Simulation summary

Formula & Space group & Method & Remark & Result \\
\hline
cubic Al1 Ga1 N2 Y6 & Fm-3m, No. 225 & vdW-DF3-opt2 & - & cell volume 845.4 Å³; number of formula units Z 4; volume per atom 21.14 Å³ \\
rhombohedral Ge1 Na1 P1 & R3m, No. 160 & r2SCAN+rVV10 & - & cell volume (hexagonal axes) 191.5 Å³; number of formula units Z 3 \\
rhombohedral Cd3 Hg1 Se4 & R3m, No. 160 & Stillinger-Weber (force field) & - & cell volume (hexagonal axes, 24 atoms) 667.1 Å³; volume per atom 27.80 Å³ \\
rhombohedral Br1 F1 I1 In1 & R3m, No. 160 & SevenNet-l3i5+D3(BJ) (machine-learned potential) & - & cell volume (hexagonal axes, 12 atoms) 303.1 Å³; volume per atom 25.26 Å³ \\
orthorhombic Cl4 In2 Mn1 & Pbam, No. 55 & r2SCAN+U+rVV10 & - & cell volume 367.9 Å³; number of atoms in the cell 14 \\
cubic Mo1 Nb2 Ru1 & Fm-3m, No. 225 & GGA-PBEsol & - & cell volume (16 atoms) 253.3 Å³ \\
cubic Ba1 Ca1 Ge2 O6 & Fm-3m, No. 225 & SCAN & - & cell volume 452.4 Å³; number of atoms in the cell 40 \\
orthorhombic cobalt monoaluminide & Pmm2, No. 25 & GGA-PBE & - & cell volume (8 atoms) 97.94 Å³ \\
Li3AgF4 & Pm-3m & r2SCAN meta-GGA & - & cell volume (8 atoms) 90.64 Å³; volume per atom 11.33 Å³ \\
triclinic Ba8 Bi2 O11 & P-1, No. 2 & r2SCAN meta-GGA & - & cell volume 455.7 Å³; number of formula units Z 1; volume per atom 21.70 Å³ \\
Ca2La2Ru & P4/mmm & r2SCAN+SOC & - & cell volume (Z = 1) 178.4 Å³; volume per atom 35.68 Å³ \\
rhombohedral P1 Re3 S3 & R-3, No. 148 & r2SCAN meta-GGA & - & cell volume (hexagonal axes) 798.4 Å³; number of formula units Z 6 \\
monoclinic Hg2 S5 Zn3 & Cm, No. 8 & Stillinger-Weber (force field) & - & cell volume (20 atoms) 436.2 Å³; volume per atom 21.81 Å³ \\
Nb2TiMo & F-43m & GGA-PBEsol & - & cell volume 262.5 Å³; number of atoms in the cell 16; volume per atom 16.41 Å³ \\
monoclinic Ag1 Br6 O2 W2 & Cm, No. 8 & r2SCAN+U+rVV10 & - & cell volume (22 atoms) 534.4 Å³ \\
cubic Al1 Fe1 La2 O6 & Fm-3m, No. 225 & LAK & doubtful: the cell isn't fully relaxed & cell volume 456.4 Å³; number of formula units Z 4; volume per atom 11.41 Å³ \\